First-principles data

| Compound | Symmetry | Method | Result |
|---|---|---|---|
| hexagonal GdScH2Br4 | P-6m2, hexagonal | r2SCAN+rVV10 shifted to the HSE06 gap | refractive index for 589 nm light polarised normal to the c axis 2.32; refractive index for 589 nm light polarised parallel to the c-axis 2.17 |
| triclinic C15H14F3N3O3 | P-1, triclinic | r2SCAN+rVV10 shifted to the HSE06 gap | RI at 589 nm (14° from the c axis) 1.51; n (λ = 589 nm, E at 5° to a) 1.69; index of refraction at 30° to the b-axis for a wavelength of 589 nm 1.81 |
| orthorhombic CuCdVO4 | Cmcm, orthorhombic | r2SCAN shifted to the HSE06 gap | refractive index along the a axis at 589 nm 2.26; refractive index n along [010] at λ = 589 nm 2.41; refractive index for 589 nm light polarised parallel to the c-axis 2.93 |
| orthorhombic BiScO3 | Pnma, orthorhombic | r2SCAN shifted to the HSE06 gap | refractive index along the a axis at 589 nm 2.37; refractive index n along [010] at λ = 589 nm 2.34; refractive index for 589 nm light polarised parallel to the c-axis 2.30 |
| EuTaO4 | C2/c | r2SCAN shifted to the HSE06 gap | RI at 589 nm (61° from the c axis) 2.04; refractive index n along [010] at λ = 589 nm 2.05; n (λ = 589 nm, E at 21° to a) 2.11 |
| KCd4SbP2 | R-3m | r2SCAN+rVV10 shifted to the HSE06 gap | refractive index for 589 nm light polarised normal to the c axis 3.82; refractive index for 589 nm light polarised parallel to the c-axis 3.99 |
| tetragonal Rb2EuMgBi2 | P-4m2, tetragonal | r2SCAN+rVV10 shifted to the HSE06 gap | refractive index for 589 nm light polarised normal to the c axis 2.89; refractive index for 589 nm light polarised parallel to the c-axis 2.77 |
| C7H14O6 | C2 | r2SCAN+rVV10 shifted to the HSE06 gap | RI at 589 nm (25° from the c axis) 1.57; refractive index n along [010] at λ = 589 nm 1.58; n (λ = 589 nm, E at 36° to a) 1.60 |